DFT results

According to r²SCAN, cubic ordered Zr0.25Ti0.75N (Pm-3m, No. 221) has a strongest Raman line efficiency of 0 ×10⁻⁹ per cm per sr and a total Raman efficiency of 0 ×10⁻⁹ per cm per sr.